[r2SCAN] W3BaP3 (#176): ρ_calc = 8.54 g/cm3, cohesive energy = 5.64 eV/atom, electronic DOS g(EF) = 0.649 per eV per atom
[r2SCAN+U] TcVF6 (#149): calculated energy gap = 0.75 eV
[PET-OMAD-S (machine-learned potential)] B2AsN (#115): S-wave velocity of the polycrystalline material = 5.312 km s⁻¹, Debye characteristic temperature from elastic data = 826.0 K
[r2SCAN+rVV10] Li2MgSiSe4 (P-42c): ρ_calc = 3.42 g/cm3, cohesive energy = 3.67 eV/atom
[HSE06@PBE] ordered Mg0.75Cd0.25F2 (#47): calculated energy gap = 6.98 eV
[r2SCAN] β-Ca3N2: magnetic moment = 0.00 μB per atom
[derived from our DFT code (r2SCAN) and from the RPA on formation and cohesion (on PBEsol's orbitals)] rock-salt LaSe (Fm-3m): random-phase approximation energy of formation relative to the DFT value = 0.17 eV/atom
[r2SCAN] SmPt3B (P4mm): resistivity ρ at 300 K = 8.7 uOhm cm
[r2SCAN+U] Cr2F5 (#65): ρ_calc = 1.37 g/cm3, energy relative to competing phases = 69 meV atom⁻¹
[r2SCAN+rVV10] GaYC (#63): calculated energy gap = 0.00 eV
[VASP (PBEsol with hybrid band edges)] MoS2, doped with 10^20.51 cm⁻³ Nb, grown at 1100 °C with anion share 0.9: log₁₀ of the hole density in cm⁻³ = 20.51, acceptor energy level = 0.177 eV, solute supersaturation Δμ = -0.0329 eV
[PBE] MgCsP (#129): ρ_calc = 3.42 g/cm3, energy relative to competing phases = -115 meV atom⁻¹, cohesive energy = 2.54 eV/atom